First-principles data

According to mBEEF, ordered NaNbSe₁.₅Te₀.₅ (space group P3m1, No. 156) has a calculated smallest direct gap of 0.712 eV.
According to MACE-MPA-0 (machine-learned potential), TaScBa₂O₆ (space group P4/mmm, No. 123) has a volume of 14.4 Å³ per atom.
At the DFT (r2SCAN) level, a (10-10)-oriented NiCo₃ surface (space group P6₃/mmc, No. 194) shows a surface energy of 2.44 J/m².
According to DFT (r2SCAN), RuLaPF (space group P4/nmm, No. 129) has an interband ε2 (0.5 eV) of 2.7, an interband ε2 (0.75 eV) of 3.8, an interband ε2 (1 eV) of 6.7, an interband ε2 (1.25 eV) of 7.0, an interband ε2 (1.5 eV) of 8.4 and an interband ε2 (2 eV) of 15.
At the DFT (PBEsol) level, Cu₂GeS₂Te (space group Imm2, No. 44) ([010] axis strained by +2%, remaining dimensions unchanged) shows a lowest optical phonon at the zone centre (negative if imaginary) of 67.61 cm⁻¹.
According to r²SCAN+U+rVV10 shifted to the HSE06 gap, VFrCl₃ (space group P6₃/mmc, No. 194) has a refractive index at 589 nm (across c) of 1.78 and a refractive index at 589 nm (along c) of 1.84.
At the DFT (r2SCAN) level, AuBaGe (space group P-6m2, No. 187) shows a nearest neighbours (Au–Ge) of 2.58 Å and a nearest neighbours (Ba–Au) of 3.56 Å.
At the DFT (r2SCAN) level, GaTlO₂ (space group Ima2, No. 46) shows a calculated band gap of 2.76 eV.
At the DFT (r2SCAN) level, Al₂MgSi₂O₈ (space group Cmce, No. 64) shows an energy of formation of -3.08 eV per atom.
According to HISS+SOC, Hg4S3Se (space group Pmn21) has a volume of 25.9 Å³ per atom.
At the DFT (r2SCAN) level, Pd₅ScSe (space group P4/mmm, No. 123) shows a field gradient Vzz (Sc) of 0.02 ×10²¹ V/m², a field gradient Vzz (Se) of 7.01 ×10²¹ V/m² and a field gradient's asymmetry (Se) of 0.00.
According to DFT (r2SCAN), InRbP₂O₇ (space group P2₁/c, No. 14) (temp. 300 K) has an isochoric heat capacity of 1.89 MJ/(m³ K).